Task: estimate the r²SCAN result for Y7Mg22 (No. 160).
Answer: net moment 0.00 μB/formula unit

Q: What does r2SCAN+U give for Ba2HfTiO6 (Fm-3m)?
A: The net moment is 0.00 μB/formula unit.

Q: What does PBE give for calcium dihydroxide (No. 62)?
A: The net moment is 0.00 μB/formula unit.

Q: What does LDA give for FePtSb (No. 189) (remark: another spin order may be lower)?
A: The net moment is 2.54 μB/formula unit.

Q: What does r2SCAN+U give for Ga7Ti8AsF48 (No. 2) (remark: the magnetic order is undecided)?
A: The net moment is 8.00 μB/formula unit.

Task: estimate the r2SCAN+rVV10 result for Nb2MnH2 (No. 147).
Answer: net moment 1.29 μB/formula unit

Q: What does r2SCAN+rVV10 give for RuRh3In4 (No. 146)?
A: The net moment is 0.00 μB/formula unit.

Q: What does PBE give for K2SiAs2 (Ibam)?
A: The net moment is 0.00 μB/formula unit.

Q: What does r²SCAN give for MgRu5 (No. 57) (remark: the magnetic order is undecided)?
A: The net moment is 0.1 μB/formula unit.

Q: What does r²SCAN give for HfPtGe (Pnma)?
A: The net moment is 0.00 μB/formula unit.

Q: What does PBE+U give for CuFeMo2O8 (No. 15)?
A: The net moment is 0.00 μB/formula unit.

Task: estimate the optB86b-vdW result for NH4Cl3 (No. 111).
Answer: net moment 0.00 μB/formula unit

Task: estimate the HSE06+D3 result for PtHf11S24 (No. 162).
Answer: net moment 0.00 μB/formula unit

Q: What does r²SCAN give for wurtzite lanthanum mononitride?
A: The net moment is 0.00 μB/formula unit.

Task: estimate the rev-vdW-DF2 result for Th3P2N2 (No. 166).
Answer: net moment 0.00 μB/formula unit

Q: What does SOGGA give for TiVO4 (Imm2)?
A: The net moment is 0.96 μB/formula unit.

Task: estimate the r2SCAN+U result for SrCaVO4 (No. 107).
Answer: net moment 0.00 μB/formula unit

Q: What does r²SCAN give for Cr2Fe3Rh4 (C2/m)?
A: The net moment is 4.35 μB/formula unit.

Task: estimate the HSE06 result for TbGa3(BO3)4 (R32) (remark: 4f moments left out).
Answer: net moment 0.00 μB/formula unit

Task: estimate the r2SCAN+rVV10 result for Zr2Te3 (No. 12).
Answer: net moment 0.00 μB/formula unit

Q: What does r²SCAN give for Nd2Cu4PdO8 (No. 123) (remark: 4f moments left out)?
A: The net moment is 0.00 μB/formula unit.

Q: What does r²SCAN give for Ba2AlTaO6 (P63/mmc)?
A: The net moment is 0.00 μB/formula unit.

Q: What does HSE12s give for LaCo2Ag (No. 123) (remark: another spin order may be lower)?
A: The net moment is 2.62 μB/formula unit.

Q: What does Hartree-Fock give for Ba2CrTaO6 (Fm-3m) (remark: not the ground state)?
A: The net moment is 3.0 μB/formula unit.

Task: estimate the r²SCAN result for Sc2Au3 (No. 139).
Answer: net moment 0.00 μB/formula unit

Task: estimate the r2SCAN+rVV10 result for Mo2SiS6 (No. 39).
Answer: net moment 0.00 μB/formula unit

Q: What does r²SCAN give for strontium metaplumbate (No. 148)?
A: The net moment is 0.00 μB/formula unit.

Task: estimate the r2SCAN+rVV10 result for BaPbF4 (No. 123).
Answer: net moment 0.00 μB/formula unit

Q: What does r²SCAN give for Ac4Ge3 (No. 220)?
A: The net moment is 0.00 μB/formula unit.

Task: estimate the r2SCAN+rVV10 result for iodyl disulfate (No. 14).
Answer: net moment 0.00 μB/formula unit

Q: What does PBE+U give for Cr3Fe9O16 (Pmm2)?
A: The net moment is 0.00 μB/formula unit.

Task: estimate the PBE result for Ca3Ga2N4 (No. 15).
Answer: net moment 0.00 μB/formula unit